DFT results

With HSE06, we obtain for Te on Si's site next to interstitial C in diamond cubic Si (Fd-3m) (remark: shallow levels aren't counted) a highest stable charge state q<sub>max</sub> of 2 e.
Calculations on Ca on Al's site next to N on O's site in α-Al2O3 (R-3c) with HSE06 (remark: Ca_Al–N_O(+5) may not be converged; shallow levels aren't counted) yield a highest stable charge state q<sub>max</sub> of 5 e.
With HSE06, we obtain for an oxygen-for-arsenic substitution (O<sub>As</sub>) in aluminium arsenide (remark: shallow levels aren't counted) a highest stable charge state q<sub>max</sub> of 1 e and a minimum stable charge of -1 e.
Calculations on an arsenic-for-silicon substitution adjacent to a sulfur-for-oxygen substitution (As<sub>Si</sub>–S<sub>O</sub>) in α-quartz silicon(IV) oxide (P3<sub>2</sub>21, No. 154) with HSE06 (remark: shallow levels aren't counted) yield a highest stable charge state q<sub>max</sub> of 1 e and a minimum stable charge of -1 e.
Calculations on a chlorine-for-tellurium substitution adjacent to a nitrogen-for-tellurium substitution (Cl<sub>Te</sub>–N<sub>Te</sub>) in zinc telluride with HSE06 (remark: shallow levels aren't counted) yield a highest stable charge state q<sub>max</sub> of 0 e.
With HSE06, we obtain for Be on Ga's site next to Fe on Ga's site in β-Ga2O3 (C2/m) (remark: shallow levels aren't counted) a highest stable charge state q<sub>max</sub> of 1 e and a minimum stable charge of -2 e.
Calculations on an iron-for-gallium substitution adjacent to a gallium monovacancy (Fe<sub>Ga</sub>–V<sub>Ga</sub>) in gallium mononitride with HSE06 (remark: shallow levels aren't counted) yield a highest stable charge state q<sub>max</sub> of 1 e and a minimum stable charge of -3 e.
With HSE06, we obtain for a fluorine-for-oxygen substitution adjacent to an oxygen monovacancy (F<sub>O</sub>–V<sub>O</sub>) in hafnium(IV) oxide (Pca2<sub>1</sub>, No. 29) (remark: shallow levels aren't counted) a highest stable charge state q<sub>max</sub> of 3 e and a minimum stable charge of -3 e.
Calculations on an aluminum-for-silicon substitution adjacent to the fluorine interstitial (Al<sub>Si</sub>–F<sub>i</sub>) in 4H-carborundum (P6<sub>3</sub>mc, No. 186) with HSE06 (remark: shallow levels aren't counted) yield a highest stable charge state q<sub>max</sub> of 0 e and a minimum stable charge of -2 e.
With HSE06, we obtain for an arsenic-on-boron antisite defect adjacent to an arsenic-on-boron antisite defect (As<sub>B</sub>–As<sub>B</sub>) in cubic boron monoarsenide (remark: shallow levels aren't counted) a highest stable charge state q<sub>max</sub> of 3 e and a minimum stable charge of 0 e.
Calculations on an indium-for-gallium substitution adjacent to a gallium monovacancy (In<sub>Ga</sub>–V<sub>Ga</sub>) in gallium monoarsenide with HSE06 (remark: In_Ga–v_Ga can rearrange into a lower defect; shallow levels aren't counted) yield a highest stable charge state q<sub>max</sub> of 0 e and a minimum stable charge of -3 e.